{"compound": "Ta3In", "space_group": "P4/mmm", "method": "r²SCAN", "lowest optical phonon frequency at Γ (imaginary shown as negative) [cm⁻¹]": 110.9}
{"compound": "CaPbSO6", "space_group": "P312", "method": "HSE", "lowest optical phonon frequency at Γ (imaginary shown as negative) [cm⁻¹]": 80.69}
{"compound": "theta-Al₂O₃", "system": "Ga on the Al site complexed with Ga on the Al site (GaAl–GaAl)", "method": "HSE", "binding energy of the complex for (Ga_Al-Ga_Al)⁰ from Ga_Al⁰ + Ga_Al⁰ (energy released on pairing) [eV]": 0.00}
{"compound": "tetragonal Au₂Zn", "space_group": "I4/mmm", "method": "HSE", "calculated band gap [eV]": 0.00}
{"compound": "orthorhombic GeRh₂V", "space_group": "Cmcm", "method": "r²SCAN", "unscreened plasma frequency [eV]": 2.58, "Fermi velocity v_F (rms) [×10⁵ m/s]": 2.38, "bulk resistivity × electron mean free path [×10⁻¹⁶ Ω m²]": 20.7, "plasma frequency along the direction where it is lowest [eV]": 1.88, "maximum plasma energy ħω_p [eV]": 3.58, "ρ_0λ along the best axis [×10⁻¹⁶ Ω m²]": 11.9}
{"compound": "monoclinic AgAuO₂", "space_group": "P2₁/c", "system": "Ag self-interstitial (Agᵢ), in equilibrium with the phases into which the crystal would decompose", "method": "r2SCAN with HSE06 band edges", "midgap formation energy [eV]": 0.92}
{"compound": "β-HgS", "system": "S vacancy (VS), in the growth that favours it most", "method": "r2SCAN+rVV10 with HSE06 band edges", "remark": "further charges may be stable", "formation energy at the VBM for charge state +2 [eV]": -0.18, "formation energy at the VBM for charge state +1 [eV]": 0.20, "formation energy at the VBM for charge state 0 [eV]": 0.59}
{"compound": "orthorhombic Be₂HgSSe₂", "space_group": "Cmc2₁", "method": "SevenNet-l3i5 (machine-learned potential)", "Hill shear modulus [GPa]": 29.44, "Young's modulus E in the Hill approximation [GPa]": 77.00, "Poisson's ratio (Voigt–Reuss–Hill average)": 0.308, "polycrystalline longitudinal sound velocity [km/s]": 4.315, "polycrystalline shear wave velocity [km/s]": 2.274, "θ_D^el [K]": 279.5}
{"compound": "orthorhombic NiS₂(100) slab", "space_group": "Pnnm", "system": "13.6 Å film", "method": "GGA-PBEsol", "near-Fermi-level density of states (DOS, window half-width ≈ 0.2 eV) [states/eV per atom]": 0.730}
{"compound": "tetragonal AgLiMgTe₂", "space_group": "I-4m2", "method": "PET-OMat-S (machine-learned potential)", "E_form [eV atom⁻¹]": -0.54}
{"compound": "Sr2Pd", "space_group": "C2/m", "method": "r2SCAN+rVV10", "density of states at the Fermi level [per eV per atom]": 0.51}
{"compound": "amorphous Y0.9Ta0.1O1.6 on GaN", "method": "r2SCAN with hybrid band edges", "remark": "a learned potential made the glass; this method failed a lab check: barrier for electrons", "conduction band offset (barrier for electrons) [eV]": 1.385}